ScIr3B (Pm-3m) by revTPSS → E_form -0.61 eV/atom
vanadium(IV) oxide (VO₂) (#12), T = 600 K by r2SCAN+U → frequency ω at which the normalized cumulative κ_L of 100 nm grains reaches 50% 136 cm-1, frequency ω at which the normalized cumulative κ_L of 100 nm grains reaches 90% 351 cm-1
CaRuF₆ (#12) by r2SCAN+rVV10 → energy above the hull (EAH) 23 meV atom⁻¹, cohesion energy 4.61 eV/atom, mass per unit volume 4.03 g/cc
HoRh(110) with a FeRh(110) overlayer by r2SCAN+rVV10 → ideal work of separation (W_sep) 3.40 J m-2, minimum atom–atom distance between film and substrate 2.58 Å, Φ(FeRh) − Φ(HoRh) 1.22 eV
VTe₃ (#63) by r2SCAN+rVV10 → V 3d electron count per atom (filled states) 4.0, occupied V 3d band centre relative to E_F -1.74 eV, Te 5s electron count per atom (filled states) 1.9, occupied Te 5s band centre relative to E_F -11.36 eV, Te 5p electron count per atom (filled states) 4.2, occupied Te 5p band centre relative to E_F -3.11 eV
BaMg₃Zn (#11) by DFT-r2SCAN → Ba 5p electron count per atom (filled states) 6.0, occupied Ba 5p band centre relative to E_F -13.91 eV, Zn 3d electron count per atom (filled states) 10, occupied Zn 3d band centre relative to E_F -7.44 eV
BaIrGa (#194) by DFT-r2SCAN → electronic density of states N(E_F) with SO coupling 0.38 per eV per atom
ilmenite-type lithium metaniobate, ε_biax = +1% in the (11-20) plane by DFT-HSE06 → lowest optical-branch frequency at the BZ center (negative for an imaginary mode) 137.2 cm-1
Hf₂Fe₃Ru (#194) by r2SCAN with spin–orbit coupling → Fe orbital magnetic moment (spin quantization axis along c) 0.049 Bohr magnetons, μ_orb of Fe (spins ∥ a) 0.064 Bohr magnetons, μ_orb of Ru (spins ∥ a) 0.008 Bohr magnetons
Ti₂RhPd₅ (#55) by DFT-r2SCAN → reflectance at 450 nm 62 %, reflectance at 550 nm 67 %, reflectance at 633 nm 66 %, reflectance at 650 nm 66 %
BaZrTeO₆ (#163) by r2SCAN shifted to the HSE06 gap → static refractive index n(0) 1.82, optical permittivity ε_opt 3.32, refractive index n (λ = 589 nm) 1.85, optical anisotropy Δn in the long-wavelength limit 0.072, birefringence Δn at 589 nm 0.080, Abbe number 42
Li₂Ac₃OsO₉ (#164) by DFT-r2SCAN → EFG tensor eigenvalue V_zz for Li 0.02 ×10²¹ V/m²